Computed values

BEEF-vdW run on CuAuZnSnSe4 [I-4, tetragonal] finished: conventional cell volume = 417.7 Å³, number of atoms in the cell = 16
HSE06 run on Sc2IrNi3 [R-3m, rhombohedral] finished: unit cell volume (hexagonal axes) = 255.5 Å³, number of formula units Z = 3
r²SCAN run on CsSr2Au3 [Cmcm] finished: unit cell volume (24 atoms) = 784.1 Å³
MACE-MPA-0 (machine-learned potential) run on 2H-BaMnO3 [P63/mmc] finished: volume of the conventional unit cell (10 atoms) = 144.4 Å³